KPF6 (R-3) by r²SCAN -> energy above hull (E_hull) 0.0 meV atom⁻¹, E_coh per atom 4.21 eV/atom, density ρ 2.95 g/cm3; vs expt.: KPF6 (phase not stated): density = 2.591 g/cm³
tetragonal Fe5Pt4Au (P4/mmm, No. 123) by r²SCAN -> absorption cross section per particle volume (C_abs/V) for a small sphere immersed in water, 400 to 700 nm 13 μm²/μm³, absorption cross section per particle volume (C_abs/V) for a small sphere immersed in water, 700 to 1350 nm 5.7 μm²/μm³
cubic WGaBr6 (F-43m, No. 216) by SOGGA -> DOS within ~0.2 eV of E_F 0.783 states/eV per atom
hexagonal Ba3Ir(CN)3 (P6_3/m, No. 176), point defect V_{C} by r²SCAN with HSE06 band edges -> zero-phonon line for hole capture in charge state -1 0.64 eV, structural relaxation energy after a defect of charge -1 captures a hole 0.33 eV, average phonon energy for hole capture in charge state -1 56 meV, classical hole capture barrier from the configuration coordinate diagram (initial charge -1) 0.08 eV
orthorhombic SrCa(CO3)2 (Pmc2_1, No. 26), 300 K by r²SCAN -> frequency ω at which the normalized cumulative κ_L reaches 50% 65 cm⁻¹, frequency ω at which the normalized cumulative κ_L reaches 90% 208 cm⁻¹
Rh6PtZn (C2/m) by r²SCAN -> mean atoms-in-molecules (AIM) charge on Rh -0.03 e, mean atoms-in-molecules (AIM) charge on Pt -0.31 e, mean atoms-in-molecules (AIM) charge on Zn 0.51 e
orthorhombic Ca3Ag2Sn3 (Cmcm, No. 63) by r²SCAN -> stiffness matrix element C11 99.4 GPa, stiffness matrix element C12 29.2 GPa, stiffness matrix element C13 34.9 GPa, stiffness matrix element C22 82.3 GPa, stiffness matrix element C23 36.0 GPa, stiffness matrix element C33 80.1 GPa
hexagonal WMoTe3Se (P-6m2, No. 187), 600 K by r²SCAN+rVV10 -> lattice thermal conductivity (k_L) 10 W m⁻¹ K⁻¹, lattice contribution to thermal conductivity in the isotopically pure limit 10 W m⁻¹ K⁻¹, lattice thermal conductivity at a crystallite size of 100 nm 6.2 W m⁻¹ K⁻¹, phonon thermal diffusivity 6.1 mm²/s, constant-volume heat capacity 1.68 MJ/(m³ K), C_v-weighted anharmonic phonon linewidth as % of frequency 0.75